Sr3In4Pb in Cmcm, orthorhombic / HSE06 + SOC / undoped Seebeck coefficient with scattering by density of states (300 K): 25 μV/K / undoped Seebeck coefficient with scattering by density of states (600 K): 35 μV/K / undoped Seebeck coefficient with scattering by density of states (900 K): 34 μV/K
BaCaSi in Pnma, orthorhombic / HSE06 + SOC / undoped Seebeck coefficient with scattering by density of states (600 K): -563 μV/K / undoped Seebeck coefficient with scattering by density of states (900 K): -374 μV/K
MgAs4 in P41212, tetragonal / HSE06 + SOC / undoped Seebeck coefficient with scattering by density of states (900 K): -346 μV/K
antiperovskite Ca3BiN in Pm-3m, cubic / HSE06 + SOC / undoped Seebeck coefficient with scattering by density of states (300 K): 741 μV/K / undoped Seebeck coefficient with scattering by density of states (600 K): 404 μV/K / undoped Seebeck coefficient with scattering by density of states (900 K): 277 μV/K
4H-Ge in P63/mmc, hexagonal / r²SCAN + SOC (remark: The undoped crystal's own electrons and holes change the coefficient by 10 μV/K or more up to 10¹⁸ per cm³ at 300 K, up to 10¹⁹ at 600 K and up to 10²⁰ at 900 K, and the second set's often at heavier doping and lower temperature too. Those values, of which some even have their sign reversed, hang on the gap, and on giving electrons and holes the same relaxation time. r2SCAN usually makes a gap too narrow) / undoped Seebeck coefficient with scattering by density of states (300 K): -163 μV/K / undoped Seebeck coefficient with scattering by density of states (600 K): -169 μV/K / undoped Seebeck coefficient with scattering by density of states (900 K): -122 μV/K
AsTeS2 in P1, triclinic / r²SCAN + SOC (remark: The undoped crystal's own electrons and holes change the coefficient by 10 μV/K or more up to 10¹⁸ per cm³ at 900 K, and the second set's often at heavier doping and lower temperature too. Those values hang on the gap, and on giving electrons and holes the same relaxation time. r2SCAN usually makes a gap too narrow. HSE06 gives these bands a gap of 1.45 eV) / undoped Seebeck coefficient with scattering by density of states (600 K): -689 μV/K / undoped Seebeck coefficient with scattering by density of states (900 K): -496 μV/K
ullmannite-type IrSbSe in P213 / r²SCAN + SOC / undoped Seebeck coefficient with scattering by density of states (900 K): 527 μV/K
ordered Mg0.25Hg0.75Se in I-42m, tetragonal / r²SCAN + SOC (remark: The undoped crystal's own electrons and holes change the coefficient by 10 μV/K or more up to 10¹⁹ per cm³ at 600 K and up to 10²⁰ at 900 K, and the second set's often at heavier doping and lower temperature too. Those values, of which some even have their sign reversed, hang on the gap, and on giving electrons and holes the same relaxation time. r2SCAN usually makes a gap too narrow. HSE06 gives these bands a gap of 0.69 eV) / undoped Seebeck coefficient with scattering by density of states (300 K): -345 μV/K / undoped Seebeck coefficient with scattering by density of states (600 K): -156 μV/K / undoped Seebeck coefficient with scattering by density of states (900 K): -103 μV/K
CuMgInTe3 in Cm, monoclinic / HSE06 + SOC / undoped Seebeck coefficient with scattering by density of states (600 K): -990 μV/K / undoped Seebeck coefficient with scattering by density of states (900 K): -647 μV/K
ZnGa2SiAs4 in I-42m, tetragonal / HSE06 + SOC / undoped Seebeck coefficient with scattering by density of states (900 K): -667 μV/K
Bi2Sb2Te3Se3 in R3m / r²SCAN + SOC (remark: The undoped crystal's own electrons and holes change the coefficient by 10 μV/K or more up to 10¹⁹ per cm³ at 300 K, up to 10²⁰ at 600 K and up to 10²⁰ at 900 K, and the second set's often at heavier doping and lower temperature too. Those values hang on the gap, and on giving electrons and holes the same relaxation time. r2SCAN usually makes a gap too narrow. HSE06 gives these bands a gap of 0.06 eV) / undoped Seebeck coefficient with scattering by density of states (600 K): -119 μV/K / undoped Seebeck coefficient with scattering by density of states (900 K): -118 μV/K
AgCuCdGeSe4 in I-4, tetragonal / r²SCAN + SOC (remark: The undoped crystal's own electrons and holes change the coefficient by 10 μV/K or more up to 10¹⁸ per cm³ at 300 K, up to 10¹⁹ at 600 K and up to 10²⁰ at 900 K, and the second set's often at heavier doping and lower temperature too. Those values, of which some even have their sign reversed, hang on the gap, and on giving electrons and holes the same relaxation time. r2SCAN usually makes a gap too narrow. HSE06 gives these bands a gap of 0.76 eV) / undoped Seebeck coefficient with scattering by density of states (300 K): -158 μV/K / undoped Seebeck coefficient with scattering by density of states (600 K): -79 μV/K / undoped Seebeck coefficient with scattering by density of states (900 K): -57 μV/K
SmCuSn in P63mc / HSE06 / undoped Seebeck coefficient with scattering by density of states (300 K): 16 μV/K / undoped Seebeck coefficient with scattering by density of states (600 K): 44 μV/K / undoped Seebeck coefficient with scattering by density of states (900 K): 54 μV/K
MgB4 in Pnma / HSE06 + SOC / undoped Seebeck coefficient with scattering by density of states (600 K): 543 μV/K / undoped Seebeck coefficient with scattering by density of states (900 K): 372 μV/K
Ba2NBr in R-3m, rhombohedral / r²SCAN + SOC (remark: The undoped crystal's own electrons and holes change the coefficient by 10 μV/K or more up to 10¹⁸ per cm³ at 900 K, and the second set's often at heavier doping and lower temperature too. Those values hang on the gap, and on giving electrons and holes the same relaxation time. r2SCAN usually makes a gap too narrow. HSE06 gives these bands a gap of 1.90 eV) / undoped Seebeck coefficient with scattering by density of states (900 K): -724 μV/K
BaCuN in C2/c, monoclinic / r²SCAN + SOC (remark: The undoped crystal's own electrons and holes change the coefficient by 10 μV/K or more up to 10²⁰ per cm³ at 300 K, up to 10²⁰ at 600 K and up to 10²¹ at 900 K, and the second set's often at heavier doping and lower temperature too. Those values, of which some even have their sign reversed, hang on the gap, and on giving electrons and holes the same relaxation time. r2SCAN can close a real gap. HSE06 gives these bands a gap of 0.55 eV) / undoped Seebeck coefficient with scattering by density of states (300 K): -122 μV/K / undoped Seebeck coefficient with scattering by density of states (600 K): -101 μV/K / undoped Seebeck coefficient with scattering by density of states (900 K): -86 μV/K